First-principles data

NiCu8 (I4/mmm) / PBEsol+DMFT / Sommerfeld constant 7.947 mJ/(mol K²)
Rh<sub>2</sub>AgGe (Fm-3m, no. 225) / PBEsol+DMFT / Sommerfeld constant 4.808 mJ/(mol K²)
TiAl3-type Pd<sub>3</sub>In / PBEsol+DMFT / Sommerfeld constant 2.908 mJ/(mol K²)
Ti<sub>6</sub>VCrMn<sub>8</sub> (I4/mmm, no. 139) / PBEsol+DMFT / Sommerfeld constant 37.63 mJ/(mol K²)
MgRu<sub>2</sub>CoC (P4/mmm, no. 123) / PBEsol+DMFT / Sommerfeld constant 19.680 mJ/(mol K²)
ZrPtPdMg (F-43m, no. 216) / PBEsol+DMFT / Sommerfeld constant 6.044 mJ/(mol K²)
La<sub>2</sub>NiCuSi<sub>4</sub> (Amm2, no. 38), +1.2% biaxial strain in the (001) plane / PBEsol+DMFT / Sommerfeld constant 5.168 mJ/(mol K²)
W<sub>3</sub>VSe<sub>5</sub>Te<sub>3</sub> (Pm, no. 6) / PBEsol+DMFT / Sommerfeld constant 10.75 mJ/(mol K²)
V<sub>5</sub>Pd (Cmmm, no. 65) / PBEsol+DMFT / Sommerfeld constant 15.564 mJ/(mol K²)
MoIr2Co (I4/mmm), (100) surface, 3.8 Å film / PBEsol+DMFT / Sommerfeld constant 53.08 mJ/(mol K²)
Cr<sub>6</sub>O (P-31m, no. 162) / PBEsol+DMFT / Sommerfeld constant 25.200 mJ/(mol K²)
Hf<sub>4</sub>PdHg (P4/mmm, no. 123) / PBEsol+DMFT / Sommerfeld constant 9.996 mJ/(mol K²)
Pb<sub>2</sub>RuTaO<sub>6</sub> (P4/mmm, no. 123), +2% biaxial strain in the (110) plane / PBEsol+DMFT / Sommerfeld constant 25.97 mJ/(mol K²)
TiAl2 (Pmmn) / PBEsol+DMFT / Sommerfeld constant 6.048 mJ/(mol K²)
Ta<sub>2</sub>CoAl<sub>3</sub> (R-3m, no. 166) / PBEsol+DMFT / Sommerfeld constant 13.326 mJ/(mol K²)
TaCo2B4 (Immm) / PBEsol+DMFT / Sommerfeld constant 5.712 mJ/(mol K²)
CoIn<sub>2</sub> (Fddd, no. 70) / PBEsol+DMFT / Sommerfeld constant 8.724 mJ/(mol K²)
Mo2TiC3 (I4/mmm) / PBEsol+DMFT / Sommerfeld constant 6.630 mJ/(mol K²)
Ni<sub>4</sub>Zn(110) surface (I4/m, no. 87), 11.8 Å film / PBEsol+DMFT / Sommerfeld constant 67.20 mJ/(mol K²)
Co<sub>8</sub>N (Fm-3m, no. 225) / PBEsol+DMFT / Sommerfeld constant 133.56 mJ/(mol K²)
ScFeGe(100) surface (I4/mmm, no. 139), 7.8 Å film / PBEsol+DMFT / Sommerfeld constant 20.481 mJ/(mol K²)
Y<sub>4</sub>PdAu<sub>2</sub>Zn (R-3m, no. 166), -2% uniaxial strain along [11-20] / PBEsol+DMFT / Sommerfeld constant 9.408 mJ/(mol K²)
chromium(IV) oxide (CrO2) (R3m, no. 160), on the lattice of MoO2 / PBEsol+DMFT / Sommerfeld constant 4.314 mJ/(mol K²) [lab value: unstrained CrO2 (P42/mnm): Sommerfeld coefficient = 2.499 mJ/(mol K²) (fit including T^3/2 magnon term, specific heat)]
Sr<sub>3</sub>CuIrO<sub>6</sub> (C2/c, no. 15) / PBEsol+DMFT / Sommerfeld constant 57.02 mJ/(mol K²)
Hf<sub>2</sub>IrCo<sub>2</sub>, thin film exposing the (100) face, about 10 Å thick (on the ordered crystal's own axes), with Ru for the outermost Co / PBEsol+DMFT / Sommerfeld constant 17.870 mJ/(mol K²)
Pd<sub>3</sub>Ag<sub>2</sub>Sn (P2/m, no. 10) / PBEsol+DMFT / Sommerfeld constant 2.784 mJ/(mol K²)
Ta2Fe3Ga (P63/mmc) / PBEsol+DMFT / Sommerfeld constant 86.88 mJ/(mol K²)
IrCo<sub>2</sub>Al, thin film exposing the (110) face, about 7 Å thick / PBEsol+DMFT / Sommerfeld constant 21.260 mJ/(mol K²)
Sn<sub>3</sub>VS<sub>7</sub>Te (P3m1, no. 156), on the lattice of Sn3ZrS7Te / PBEsol+DMFT / Sommerfeld constant 63.10 mJ/(mol K²)
CaRhP (I41md) / PBEsol+DMFT / Sommerfeld constant 4.194 mJ/(mol K²)
V<sub>2</sub>MoP<sub>3</sub> (R32, no. 155) / PBEsol+DMFT / Sommerfeld constant 9.882 mJ/(mol K²)
Ni<sub>5</sub>GaAs (P4/mmm, no. 123) / PBEsol+DMFT / Sommerfeld constant 3.514 mJ/(mol K²)